First-principles data

| Compound | Symmetry | System | Theory | Remark | Result |
|---|---|---|---|---|---|
| Li4Yb3Ge2N6 | No. 12 | - | r2SCAN | - | average volume of lithium atoms by Bader partitioning 3.0 Å^3; average volume of ytterbium atoms by Bader partitioning 15.5 Å^3; average volume of germanium atoms by Bader partitioning 9.4 Å^3; average volume of nitrogen atoms by Bader partitioning 16.7 Å^3 |
| Rb2C3O3N3H | No. 63 | - | r2SCAN | - | average electron effective mass 3.30 mₑ |
| Sc2CO | No. 166 | - | r2SCAN | - | Sc root mean square displacement (1D RMSD) at 0 K 0.040 Å; C root mean square displacement (1D RMSD) at 0 K 0.053 Å; O root mean square displacement (1D RMSD) at 0 K 0.057 Å |
| Zr5Si3Bi | No. 193 | - | r2SCAN | - | unscreened free-electron (Drude) plasma energy 2.67 eV; unscreened plasma energy (minimum over polarisation directions) 2.14 eV; ħω of the lowest plasmon 16.63 eV; percentage of solar radiation absorbed by an opaque slab 45 %; luminous transmittance of a 10 nm thick film 25 %; hyperbolic bandwidth 0.00 eV |
| LaCoAl4 | No. 51 | holes | r2SCAN + spin-orbit coupling | The undoped crystal's own electrons and holes change the coefficient by 10 μV/K or more up to 10²⁰ per cm³ at 300 K, up to 10²¹ at 600 K and up to 10²¹ at 900 K, and the second set's often at heavier doping and lower temperature too. Those values, of which some even have their sign reversed, hang on the overlap, and on giving electrons and holes the same relaxation time. HSE06 gives these bands no gap | largest ratio of power factor to scattering time at 300 K 1.5 ×10¹⁰ W/(m K² s); largest ratio of power factor to scattering time at 600 K 3.1 ×10¹⁰ W/(m K² s); largest ratio of power factor to scattering time at 900 K 3.7 ×10¹⁰ W/(m K² s) |
| V4W3Mo | No. 47 | - | r2SCAN | - | second-order elastic constant C11 390 GPa; second-order elastic constant C12 184 GPa; second-order elastic constant C13 182 GPa; second-order elastic constant C22 333 GPa; second-order elastic constant C23 242 GPa; second-order elastic constant C33 335 GPa |
| TaNi2Ru | No. 139 | - | r2SCAN | - | ⟨ε_2^inter⟩ (800–2500 nm) 41 |
| Bi2Al4O9(001) [Pbam] covered by BaO(100) [Fm-3m] | - | - | r2SCAN+rVV10 with HSE06 band edges | - | valence band lineup (BaO measured from Bi2Al4O9) 0.0815 eV; conduction band lineup (BaO measured from Bi2Al4O9) -0.551 eV |
| TaNiB | Pnma | (001) surface, no spin | r2SCAN | - | E_surf 3.47 J m-2 |
| YMnSi | P4/nmm | (001) surface, ending in Y over Si | r2SCAN | - | E_surf 1.06 J m-2 |
| Ho2SeS2 | No. 71 | temperature: 300, mass of: Se, mass: 300.0 | Boltzmann equation in r2SCAN, with Se's mass set to 300 | - | wave-like tunneling fraction of the lattice thermal conductivity at 300 K from the Boltzmann transport equation in r2SCAN with the mass of one element altered 1.05 %; 4-phonon to total scattering rate ratio τ_4ph⁻¹/τ_tot⁻¹ for heat-carrying modes with one element's mass rescaled (phonon BTE, r2SCAN, 300 K) 14.9 %; phonon mean free path at 50% cumulative lattice thermal conductivity at 300 K (BTE, r2SCAN, one element's mass changed) 39.0 nm; lattice thermal conductivity along the a axis at 300 K from the Boltzmann transport equation in r2SCAN with the atomic mass of one element changed 7.90 W/m·K; b-axis lattice thermal conductivity at 300 K (BTE, r2SCAN) with the atomic mass of one element changed 6.63 W/m·K; lattice thermal conductivity along the c axis at 300 K (BTE, r2SCAN, one element's mass modified) 4.05 W/m·K |
| Be2Ge2As3P | C2 | - | BSE on r2SCAN | - | linear dichroism in Be K-edge XAS 2.50 Mb; BSE core-exciton binding energy of the first Be K-edge peak -0.7 eV |